Computed values

crystal, space group, method, result
NiHfCl6, P-31c, r2SCAN+U+rVV10, 298 K rms displacement ⟨u_c²⟩^(1/2) of nickel atoms 0.138 Å; root-mean-square displacement of nickel perpendicular to the c axis at 298 K 0.120 Å; 298 K rms displacement ⟨u_c²⟩^(1/2) of hafnium atoms 0.136 Å; root-mean-square displacement of hafnium perpendicular to the c axis at 298 K 0.113 Å; 298 K rms displacement ⟨u_c²⟩^(1/2) of chlorine atoms 0.143 Å; root-mean-square displacement of chlorine perpendicular to the c axis at 298 K 0.135 Å
rhombohedral LaZnAsSe, R-3m, r2SCAN+rVV10, 298 K rms displacement ⟨u_c²⟩^(1/2) of lanthanum atoms 0.134 Å; root-mean-square displacement of lanthanum perpendicular to the c axis at 298 K 0.092 Å; 298 K rms displacement ⟨u_c²⟩^(1/2) of zinc atoms 0.114 Å; root-mean-square displacement of zinc perpendicular to the c axis at 298 K 0.112 Å; 298 K rms displacement ⟨u_c²⟩^(1/2) of arsenic atoms 0.099 Å; root-mean-square displacement of arsenic perpendicular to the c axis at 298 K 0.091 Å
orthorhombic BaMgTe2, Pnma, r2SCAN+rVV10, rms displacement of Ba along the a axis at 298 K 0.125 Å; b-axis RMS displacement of Ba at 298 K 0.107 Å; 298 K rms displacement ⟨u_c²⟩^(1/2) of barium atoms 0.126 Å; rms displacement of Mg along the a axis at 298 K 0.185 Å; b-axis RMS displacement of Mg at 298 K 0.123 Å; 298 K rms displacement ⟨u_c²⟩^(1/2) of magnesium atoms 0.166 Å
trigonal CaMg2S3, P-3m1, r2SCAN, 298 K rms displacement ⟨u_c²⟩^(1/2) of calcium atoms 0.089 Å; root-mean-square displacement of calcium perpendicular to the c axis at 298 K 0.083 Å; 298 K rms displacement ⟨u_c²⟩^(1/2) of magnesium atoms 0.097 Å; root-mean-square displacement of magnesium perpendicular to the c axis at 298 K 0.100 Å; 298 K rms displacement ⟨u_c²⟩^(1/2) of sulfur atoms 0.082 Å; root-mean-square displacement of sulfur perpendicular to the c axis at 298 K 0.083 Å
IrF4, Fdd2, r2SCAN, rms displacement of Ir along the a axis at 298 K 0.086 Å; b-axis RMS displacement of Ir at 298 K 0.082 Å; 298 K rms displacement ⟨u_c²⟩^(1/2) of iridium atoms 0.108 Å; rms displacement of F along the a axis at 298 K 0.126 Å; b-axis RMS displacement of F at 298 K 0.122 Å; 298 K rms displacement ⟨u_c²⟩^(1/2) of fluorine atoms 0.132 Å
CsK2AuO2, Pnma, r2SCAN, rms displacement of Au along the a axis at 298 K 0.118 Å; b-axis RMS displacement of Au at 298 K 0.119 Å; 298 K rms displacement ⟨u_c²⟩^(1/2) of gold atoms 0.129 Å; rms displacement of O along the a axis at 298 K 0.140 Å; b-axis RMS displacement of O at 298 K 0.160 Å; 298 K rms displacement ⟨u_c²⟩^(1/2) of oxygen atoms 0.147 Å
trigonal ordered ZnSe0.5S0.5, P3m1, r2SCAN, 298 K rms displacement ⟨u_c²⟩^(1/2) of zinc atoms 0.106 Å; root-mean-square displacement of zinc perpendicular to the c axis at 298 K 0.108 Å; 298 K rms displacement ⟨u_c²⟩^(1/2) of selenium atoms 0.090 Å; root-mean-square displacement of selenium perpendicular to the c axis at 298 K 0.095 Å; 298 K rms displacement ⟨u_c²⟩^(1/2) of sulfur atoms 0.091 Å; root-mean-square displacement of sulfur perpendicular to the c axis at 298 K 0.092 Å
Rb2Ni2TeO6, C2/m, r2SCAN+U, rms displacement of Rb along the a axis at 298 K 0.156 Å; b-axis RMS displacement of Rb at 298 K 0.130 Å; 298 K rms displacement ⟨u_c²⟩^(1/2) of rubidium atoms 0.105 Å; rms displacement of Ni along the a axis at 298 K 0.070 Å; b-axis RMS displacement of Ni at 298 K 0.066 Å; 298 K rms displacement ⟨u_c²⟩^(1/2) of nickel atoms 0.084 Å
orthorhombic Cu2RhF6, Pnnm, r2SCAN, rms displacement of Cu along the a axis at 298 K 0.124 Å; b-axis RMS displacement of Cu at 298 K 0.105 Å; 298 K rms displacement ⟨u_c²⟩^(1/2) of copper atoms 0.091 Å; rms displacement of Rh along the a axis at 298 K 0.103 Å; b-axis RMS displacement of Rh at 298 K 0.084 Å; 298 K rms displacement ⟨u_c²⟩^(1/2) of rhodium atoms 0.081 Å
monoclinic MnAlO(PO4), P2_1/c, r2SCAN+U, rms displacement of Mn along the a axis at 298 K 0.101 Å; b-axis RMS displacement of Mn at 298 K 0.080 Å; 298 K rms displacement ⟨u_c²⟩^(1/2) of manganese atoms 0.093 Å; rms displacement of Al along the a axis at 298 K 0.076 Å; b-axis RMS displacement of Al at 298 K 0.073 Å; 298 K rms displacement ⟨u_c²⟩^(1/2) of aluminum atoms 0.076 Å
tetragonal MnAs2O4, P4_2/mbc, r2SCAN+U, 298 K rms displacement ⟨u_c²⟩^(1/2) of manganese atoms 0.080 Å; root-mean-square displacement of manganese perpendicular to the c axis at 298 K 0.104 Å; 298 K rms displacement ⟨u_c²⟩^(1/2) of arsenic atoms 0.090 Å; root-mean-square displacement of arsenic perpendicular to the c axis at 298 K 0.103 Å; 298 K rms displacement ⟨u_c²⟩^(1/2) of oxygen atoms 0.089 Å; root-mean-square displacement of oxygen perpendicular to the c axis at 298 K 0.126 Å
Ba2AuSe, Pmmn, r2SCAN+rVV10, rms displacement of Ba along the a axis at 298 K 0.121 Å; b-axis RMS displacement of Ba at 298 K 0.121 Å; 298 K rms displacement ⟨u_c²⟩^(1/2) of barium atoms 0.119 Å; rms displacement of Au along the a axis at 298 K 0.140 Å; b-axis RMS displacement of Au at 298 K 0.142 Å; 298 K rms displacement ⟨u_c²⟩^(1/2) of gold atoms 0.125 Å
monoclinic La2MnVO6, P2_1/c, r2SCAN+U, rms displacement of V along the a axis at 298 K 0.067 Å; b-axis RMS displacement of V at 298 K 0.073 Å; 298 K rms displacement ⟨u_c²⟩^(1/2) of vanadium atoms 0.066 Å; rms displacement of O along the a axis at 298 K 0.090 Å; b-axis RMS displacement of O at 298 K 0.095 Å; 298 K rms displacement ⟨u_c²⟩^(1/2) of oxygen atoms 0.092 Å
rhombohedral Rb3(CO3)F, R-3c, r2SCAN, 298 K rms displacement ⟨u_c²⟩^(1/2) of rubidium atoms 0.168 Å; root-mean-square displacement of rubidium perpendicular to the c axis at 298 K 0.157 Å; 298 K rms displacement ⟨u_c²⟩^(1/2) of carbon atoms 0.131 Å; root-mean-square displacement of carbon perpendicular to the c axis at 298 K 0.144 Å; 298 K rms displacement ⟨u_c²⟩^(1/2) of oxygen atoms 0.226 Å; root-mean-square displacement of oxygen perpendicular to the c axis at 298 K 0.153 Å
monoclinic Ba2WO3F4, Cc, r2SCAN, rms displacement of Ba along the a axis at 298 K 0.095 Å; b-axis RMS displacement of Ba at 298 K 0.096 Å; 298 K rms displacement ⟨u_c²⟩^(1/2) of barium atoms 0.095 Å; rms displacement of W along the a axis at 298 K 0.078 Å; b-axis RMS displacement of W at 298 K 0.077 Å; 298 K rms displacement ⟨u_c²⟩^(1/2) of tungsten atoms 0.069 Å